Simulation summary

With r2SCAN, we obtain for Sc2HfZr in R3m an electric field gradient V_zz at Hf of 13.3 ×10²¹ V/m², an EFG asymmetry parameter η at the Hf site of 0.00, an abs(C_Q) for Hf of 1085 MHz, a max. NQR freq. (Hf) of 233 MHz, an electric field gradient V_zz at Zr of 4.53 ×10²¹ V/m² and an EFG asymmetry parameter η at the Zr site of 0.00.
With r2SCAN+rVV10, we obtain for RbPaOCl4 in C2/m, monoclinic an electric field gradient V_zz at O of 1.36 ×10²¹ V/m², an EFG asymmetry parameter η at the O site of 0.24, an abs(C_Q) for O of 0.844 MHz and a max. NQR freq. (O) of 0.250 MHz.
Calculations on Y3Sc3IrTe2 in P-62m, hexagonal with r2SCAN yield an electric field gradient V_zz at Te of -9.69 ×10²¹ V/m² and an EFG asymmetry parameter η at the Te site of 0.00.
Calculations on Gd2MoO3(SeO3)3 in P-1, triclinic with r2SCAN yield an electric field gradient V_zz at Mo of 10.0 ×10²¹ V/m², an EFG asymmetry parameter η at the Mo site of 0.74, an abs(C_Q) for Mo of 5.33 MHz and a max. NQR freq. (Mo) of 1.47 MHz.
Calculations on Sr2MgSn2 in C2/m, monoclinic with r2SCAN yield an electric field gradient V_zz at Mg of -0.49 ×10²¹ V/m², an EFG asymmetry parameter η at the Mg site of 0.57, an abs(C_Q) for Mg of 2.34 MHz and a max. NQR freq. (Mg) of 0.663 MHz.
Calculations on Y6AuTe2 in P-62m with r2SCAN+rVV10 yield an electric field gradient V_zz at Te of -8.73 ×10²¹ V/m² and an EFG asymmetry parameter η at the Te site of 0.00.
With r2SCAN, we obtain for Sr2HfZrO6 in Fm-3m an electric field gradient V_zz at Sr of 0.00 ×10²¹ V/m², an electric field gradient V_zz at Hf of 0.00 ×10²¹ V/m², an electric field gradient V_zz at Zr of 0.00 ×10²¹ V/m², an electric field gradient V_zz at O of -1.93 ×10²¹ V/m², an EFG asymmetry parameter η at the O site of 0.00 and an abs(C_Q) for O of 1.19 MHz.
Calculations on CoPt2Zn in Cmmm, orthorhombic with r2SCAN yield an electric field gradient V_zz at Co of -4.39 ×10²¹ V/m², an abs(C_Q) for Co of 44.6 MHz, a max. NQR freq. (Co) of 9.15 MHz, an electric field gradient V_zz at Zn of -2.44 ×10²¹ V/m² and an EFG asymmetry parameter η at the Zn site of 0.65.
With r2SCAN+rVV10, we obtain for CdIBr in P3m1 an electric field gradient V_zz at Cd of 0.66 ×10²¹ V/m², an EFG asymmetry parameter η at the Cd site of 0.00, an electric field gradient V_zz at I of 1.29 ×10²¹ V/m², an EFG asymmetry parameter η at the I site of 0.00, an abs(C_Q) for I of 21.4 MHz and a max. NQR freq. (I) of 6.42 MHz.
With r2SCAN, we obtain for AgCuIn2S4 in I-42m, tetragonal an electric field gradient V_zz at In of 1.83 ×10²¹ V/m², an EFG asymmetry parameter η at the In site of 0.00, an abs(C_Q) for In of 34.1 MHz, a max. NQR freq. (In) of 5.68 MHz, an electric field gradient V_zz at S of -7.35 ×10²¹ V/m² and an EFG asymmetry parameter η at the S site of 0.72.
With r2SCAN, we obtain for PdCu4Ag in F-43m, cubic an electric field gradient V_zz at Pd of 0.00 ×10²¹ V/m², an electric field gradient V_zz at Cu of -1.15 ×10²¹ V/m², an EFG asymmetry parameter η at the Cu site of 0.00, an abs(C_Q) for Cu of 6.13 MHz, a max. NQR freq. (Cu) of 3.07 MHz and an electric field gradient V_zz at Ag of 0.00 ×10²¹ V/m².
Calculations on NiAgSn6 in R-3, rhombohedral with r2SCAN yield an electric field gradient V_zz at Sn of -15.8 ×10²¹ V/m² and an EFG asymmetry parameter η at the Sn site of 0.31.
With r2SCAN, we obtain for Y2VCo16 in R3m an electric field gradient V_zz at V of 4.44 ×10²¹ V/m², an EFG asymmetry parameter η at the V site of 0.00, an abs(C_Q) for V of 5.59 MHz and a max. NQR freq. (V) of 1.20 MHz.
Calculations on SrNbP in P4/nmm with r2SCAN+rVV10 yield an electric field gradient V_zz at Sr of -4.19 ×10²¹ V/m², an EFG asymmetry parameter η at the Sr site of 0.00, an abs(C_Q) for Sr of 30.9 MHz, a max. NQR freq. (Sr) of 5.15 MHz, an electric field gradient V_zz at Nb of 3.15 ×10²¹ V/m² and an EFG asymmetry parameter η at the Nb site of 0.00.
Calculations on KNbO3 in Pm-3m, cubic with r2SCAN yield an electric field gradient V_zz at K of 0.00 ×10²¹ V/m², an electric field gradient V_zz at Nb of 0.00 ×10²¹ V/m², an electric field gradient V_zz at O of 1.87 ×10²¹ V/m², an EFG asymmetry parameter η at the O site of 0.00, an abs(C_Q) for O of 1.16 MHz and a max. NQR freq. (O) of 0.348 MHz.
Calculations on Ag2Au6Zn in P42/mnm, tetragonal with r2SCAN yield an electric field gradient V_zz at Ag of -2.62 ×10²¹ V/m², an EFG asymmetry parameter η at the Ag site of 0.45, an electric field gradient V_zz at Zn of 1.61 ×10²¹ V/m², an EFG asymmetry parameter η at the Zn site of 0.88, an abs(C_Q) for Zn of 4.74 MHz and a max. NQR freq. (Zn) of 1.28 MHz.
With r2SCAN+rVV10, we obtain for C9H7I2Mo in P-1, triclinic an electric field gradient V_zz at Mo of 9.81 ×10²¹ V/m², an EFG asymmetry parameter η at the Mo site of 0.62, an abs(C_Q) for Mo of 5.22 MHz and a max. NQR freq. (Mo) of 1.47 MHz.
Calculations on Sr2MgP2 in Cmc21 with r2SCAN+rVV10 yield an electric field gradient V_zz at Mg of -0.92 ×10²¹ V/m², an EFG asymmetry parameter η at the Mg site of 0.85, an abs(C_Q) for Mg of 4.44 MHz and a max. NQR freq. (Mg) of 1.20 MHz.
Calculations on Bi5O7(NO3) in P21/c, monoclinic with r2SCAN yield an electric field gradient V_zz at N of 0.36 ×10²¹ V/m², an EFG asymmetry parameter η at the N site of 0.04, an abs(C_Q) for N of 0.177 MHz and a max. NQR freq. (N) of 0.135 MHz.
With r2SCAN+rVV10, we obtain for Cs3LiMg2Br8 in P-3m1, trigonal an electric field gradient V_zz at Li of -0.011 ×10²¹ V/m², an EFG asymmetry parameter η at the Li site of 0.00, an abs(C_Q) for Li of 0.011 MHz, a max. NQR freq. (Li) of 0.005 MHz, an electric field gradient V_zz at Mg of -1.07 ×10²¹ V/m² and an EFG asymmetry parameter η at the Mg site of 0.00.
Calculations on K3Ce2YS6 in C2/m, monoclinic with r2SCAN+rVV10 yield an electric field gradient V_zz at Y of 1.76 ×10²¹ V/m² and an EFG asymmetry parameter η at the Y site of 0.02.
Calculations on MnO2 in R-3m, rhombohedral with r2SCAN+U+rVV10 yield an electric field gradient V_zz at Mn of 2.02 ×10²¹ V/m², an EFG asymmetry parameter η at the Mn site of 0.00, an abs(C_Q) for Mn of 16.1 MHz, a max. NQR freq. (Mn) of 4.84 MHz, an electric field gradient V_zz at O of -3.50 ×10²¹ V/m² and an EFG asymmetry parameter η at the O site of 0.00.
With r2SCAN, we obtain for CaLa2Ni in Cmcm, orthorhombic an electric field gradient V_zz at Ca of -2.03 ×10²¹ V/m², an EFG asymmetry parameter η at the Ca site of 0.64, an abs(C_Q) for Ca of 2.00 MHz, a max. NQR freq. (Ca) of 0.411 MHz, an electric field gradient V_zz at La of 2.47 ×10²¹ V/m² and an EFG asymmetry parameter η at the La site of 0.98.
Calculations on V2Ru3Ir in P2/m, monoclinic with r2SCAN yield an electric field gradient V_zz at V of 1.45 ×10²¹ V/m², an abs(C_Q) for V of 1.82 MHz and a max. NQR freq. (V) of 0.390 MHz.